Crystal & Symmetry & experiment & Method & Entropy of lattice vibrations at 50 K [J/(mol K)] & Entropy of lattice vibrations at 100 K [J/(mol K)] & Entropy of lattice vibrations at 200 K [J/(mol K)] & Entropy of lattice vibrations at 298 K [J/(mol K)] & Entropy of lattice vibrations at 600 K [J/(mol K)] & Entropy of lattice vibrations at 1000 K [J/(mol K)] \\
\hline
radium manganese chloride (Ra2MnCl6) & P21/c & - & r2SCAN+U+rVV10 & 58.5 & 146.7 & 277.2 & 361.8 & 514.8 & 629.1 \\
iron hafnium germanide (Fe2HfGe) & Fm-3m & - & r²SCAN & 5.2 & 27.2 & 74.4 & 109.2 & 175.6 & 226.0 \\
NiGeO3 & R-3 & - & r2SCAN+U & 2.0 & 13.0 & 45.5 & 77.0 & 149.5 & 209.5 \\
Co2CrGa Heusler alloy & - & - & r²SCAN & 4.8 & 25.6 & 72.4 & 107.2 & 173.6 & 223.6 \\
O6PdTeTi & P-31c & - & r²SCAN & 9.0 & 37.8 & 101.7 & 160.2 & 292.5 & 401.4 \\
AgScTe2 & P-3m1 & - & r2SCAN+rVV10 & 33.2 & 79.2 & 140.4 & 178.4 & 247.2 & 298.0 \\
zirconium nickel boride (Zr2Ni21B6) & Fm-3m & - & r²SCAN & 29 & 160 & 452 & 684 & 1148 & 1508 \\
barium nickel oxide (Ba6Ni5O15) & R32 & - & r2SCAN+U & 55 & 174 & 400 & 588 & 985 & 1303 \\
V2O3(OH)2 & C2/m & - & r2SCAN+U+rVV10 & 7.2 & 25.2 & 73.8 & 121.5 & 234.9 & 333.0 \\
Th2B2C3 & Pnnm & - & r²SCAN & 11.9 & 38.5 & 89.6 & 133.7 & 231.0 & 313.6 \\
beryllium zinc tin arsenide (BeZnSn2As4) & I-42m & - & r²SCAN & 31.2 & 90.4 & 189.6 & 259.2 & 391.2 & 492.0 \\
H3O4P & P21/c & standard entropy 110.5 J/(mol K) (monoclinic, 298 K) & r2SCAN+rVV10 & 11.2 & 32.0 & 69.6 & 101.6 & 184.0 & 263.2 \\